Simulation summary

We ran r2SCAN+rVV10 on Mn2CoH5Se (I4mm) and found that its unit cell volume is 197.8 Å³, its number of atoms in the cell is 18 and its volume per atom is 10.99 Å³.
We ran vdW-DF3-opt1 on hexagonal As1 P1 Rb2 Zn2 (P-6m2) and found that its unit cell volume is 158.9 Å³, its number of formula units Z is 1 and its volume per atom is 26.48 Å³.
When InSc2AlN4 (P-4m2) is calculated with DFT (r2SCAN), the unit cell volume is 109.4 Å³ and the number of atoms in the cell is 8.
We ran DFT (r2SCAN) on CsPbTeF (P-6m2) and found that its unit cell volume is 131.6 Å³ and its number of formula units Z is 1.
When rhombohedral Al1 Cd1 In1 O4 (R3m) is calculated with DFT (PBEsol), the unit cell volume (hexagonal axes, Z = 3) is 256.6 Å³.
When tetragonal O1 Sc2 Sn2 Sr2 (I4/mmm) is calculated with DFT (r2SCAN), the unit cell volume is 353.6 Å³ and the number of formula units Z is 2.
When monoclinic Si4 Ti3 V1 (Pm) is calculated with PET-OMat-S (machine-learned potential), the unit cell volume is 115.7 Å³, the number of atoms in the cell is 8 and the volume per atom is 14.47 Å³.
When tetragonal P1 Pb1 Ta1 (P4/nmm) is calculated with PET-MAD-S 1.6 (machine-learned potential), the unit cell volume is 121.6 Å³ and the number of atoms in the cell is 6.
When SnGe5Si2 (I-4) is calculated with rev-vdW-DF2, the unit cell volume is 391.3 Å³ and the number of atoms in the cell is 16.
When tetragonal Al1 O2 Tl1 (I-42d) is calculated with hybrid DFT (HSE06), the unit cell volume is 244.5 Å³, the number of formula units Z is 4 and the volume per atom is 15.28 Å³.
We ran MACE-MPA-0 (machine-learned potential) on TiCo2PdSi8 (P4/mmm) and found that its unit cell volume is 173.9 Å³, its number of formula units Z is 1 and its volume per atom is 14.49 Å³.
When GaAl2P3 (I-4m2) is calculated with PET-OMAD-S (machine-learned potential), the unit cell volume is 244.2 Å³, the number of formula units Z is 2 and the volume per atom is 20.35 Å³.
When Cu26Au (Fm-3m) is calculated with DFT (r2SCAN), the unit cell volume is 1261 Å³ and the number of atoms in the cell is 108.
We ran DFT (r2SCAN) on tetragonal Ag1 F6 In1 Pd1 (P4_2nm) and found that its unit cell volume (18 atoms) is 272.0 Å³.
When HgBiAs (R3m) is calculated with PET-OMat-S (machine-learned potential) (remark: doubtful: it relaxed to a cell whose proportions differ from the given one's by over 8%), the unit cell volume (hexagonal axes, 9 atoms) is 289.8 Å³.
When monoclinic Al1 In3 P4 (Cm) is calculated with PET-OMAD-S (machine-learned potential), the unit cell volume is 385.2 Å³ and the number of formula units Z is 2.
When triclinic Au2 C8 Cs1 N8 Rb5 (P1) is calculated with hybrid DFT (HSE06), the unit cell volume is 575.3 Å³, the number of atoms in the cell is 24 and the volume per atom is 23.97 Å³.
We ran DFT (r2SCAN) on tetragonal Al1 Hf2 Mo1 (P4/mmm) and found that its unit cell volume (Z = 1) is 73.56 Å³.
When rhombohedral Al1 B2 Ga2 P5 (R3m) is calculated with PET-OMat-S (machine-learned potential), the unit cell volume (hexagonal axes) is 510.2 Å³, the number of atoms in the cell is 30 and the volume per atom is 17.01 Å³.
We ran MS-B86bl on tetragonal Al2 Ga1 Y1 (P4/mmm) and found that its unit cell volume is 77.16 Å³ and its number of atoms in the cell is 4.
We ran hybrid DFT (HSE06) on monoclinic O3 Sb1 Sr1 (C2/m) and found that its unit cell volume is 286.0 Å³, its number of atoms in the cell is 20 and its volume per atom is 14.30 Å³.
We ran DFT (PBEsol) on trigonal Bi1 C4 Cs1 (P-3m1) and found that its unit cell volume (Z = 2) is 258.6 Å³.
When monoclinic B2 C1 Fe3 Sc6 Zn3 (C2/m) is calculated with DFT (r2SCAN), the unit cell volume is 478.3 Å³ and the number of atoms in the cell is 30.
We ran DFT (r2SCAN) on cubic Ge1 Tc2 V1 (Fm-3m) and found that its unit cell volume is 219.0 Å³ and its number of formula units Z is 4.